Calculated properties

1. ordered Hg0.2Cd0.8O (I4/m): r²SCAN ρλ product along the least favorable axis 321 ×10⁻¹⁶ Ω m²
2. Sc3Pd4Zn (R-3m): r²SCAN ρλ product along the least favorable axis 10.4 ×10⁻¹⁶ Ω m²